PdCdCs2Cl6 [I4/mmm]; r2SCAN+rVV10; number of electrons in occupied 3p states per Cl atom: 5.6; centroid of the occupied Cl 3p PDOS (E_VBM = 0): -2.73 eV
FeZnF4 [Cmmm], at 300 K; r2SCAN+U; 3rd-order/2nd-order force ratio in percent for thermal displacements with classical statistics: 22; % of heat-carrying phonon scattering from 4ph processes: 14; percentage of lattice thermal conductivity from wave-like tunnelling: 6
RhIn6Sb2 [P-62m]; r2SCAN+rVV10; formation enthalpy: -0.1 eV atom⁻¹
InRh6Sc5 [Cmmm]; r2SCAN meta-GGA; average Bader volume of Sc: 10.0 Å^3; average Bader volume of Rh: 21.8 Å^3; average Bader volume of In: 16.4 Å^3
CuBiO3 [Pnma], electron transport; r2SCAN with spin–orbit coupling (remark: The undoped crystal's own electrons and holes change the coefficient by 10 μV/K or more up to 10¹⁸ per cm³ at 600 K and up to 10¹⁹ at 900 K, and the second set's often at heavier doping and lower temperature too. Those values hang on the gap, and on giving electrons and holes the same relaxation time. r2SCAN usually makes a gap too narrow); Seebeck coefficient at 900 K and a carrier concentration of 1e+18 cm⁻³: -97 μV/K; Seebeck coefficient at 900 K and a carrier concentration of 1e+19 cm⁻³: -298 μV/K; Seebeck coefficient at 900 K and a carrier concentration of 1e+20 cm⁻³: -397 μV/K; Seebeck coefficient at 900 K and a carrier concentration of 1e+21 cm⁻³: -208 μV/K
GdMgAu [P-62m]; r2SCAN meta-GGA; number of electrons in occupied 5d states per Gd atom: 2.4; Gd 5d-band center vs. EF (occupied states): -2.10 eV; number of electrons in occupied 4f states per Gd atom: 7.0; Gd 4f-band center vs. EF (occupied states): -5.75 eV; number of electrons in occupied 5d states per Au atom: 9.6; Au 5d-band center vs. EF (occupied states): -5.14 eV
Pt3Ni [R-3m], (11-20) surface, 5.4 Å film; HSE06 hybrid DFT (remark: doubtful: it includes the strain energy of another functional's geometry); E_surf: 2.2 J/m²
3R-TaS2 [R3m]; rev-vdW-DF2; density ρ: 7.01 g/cm^3; signed distance to the hull of all other phases (positive above): -5 meV/atom; vs lab value: TaS2 (2s, P63/mmc): density 6.93 g/cm³ (x-ray)
ordered Ge1.75Si0.25C [P3m1]; PET-MAD-S 1.6 (machine-learned potential); bulk modulus B0: 109 GPa
Rb2HgNpBr6 [R3]; r2SCAN+U; magnetic moment on the neptunium atom: 3.00 μ_B
CuNiTe3 [Cmc21]; HSE06 hybrid DFT; largest sphere-integrated Ni moment magnitude: 1.08 μ_B
Pd3BaO4 [Pm-3n]; r2SCAN meta-GGA; 11 component of the elastic stiffness tensor in Voigt notation: 240 GPa; 12 component of the elastic stiffness tensor in Voigt notation: 118 GPa; 44 component of the elastic stiffness tensor in Voigt notation: 79.6 GPa